Computed values

Cs3NaO2 (R-3m, No. 166)
functional: r2SCAN+rVV10
volumetric mass density: 4.21 g/cc
signed distance to the hull of all other phases (positive above): 67 meV atom⁻¹
crystal binding energy relative to isolated atoms: 2.70 eV/atom

Gd3B2N4 (Immm, No. 71)
functional: DFT (r2SCAN)
volumetric mass density: 8.19 g/cc
signed distance to the hull of all other phases (positive above): 4 meV atom⁻¹
crystal binding energy relative to isolated atoms: 6.40 eV/atom
N(E_F): 0.11 per eV per atom

La2SeF4 (R-3m, No. 166)
functional: DFT (r2SCAN)
volumetric mass density: 6.10 g/cc
signed distance to the hull of all other phases (positive above): -17 meV atom⁻¹
crystal binding energy relative to isolated atoms: 6.01 eV/atom

MgCo2NiB2 (P6_222, No. 180)
functional: DFT (r2SCAN)
volumetric mass density: 6.35 g/cc
crystal binding energy relative to isolated atoms: 4.97 eV/atom
N(E_F): 0.614 per eV per atom